First-principles data

PBEsol+DMFT predicts that Zr6CoSe2 (P-62m) has a maximum long-time d-shell magnetic moment in the paramagnetic phase of 0.119 μB, a highest instantaneous on-site magnetic moment of the d electrons of 1.454 μB and a quasi-particle mass in units of the bare band mass of 1.047.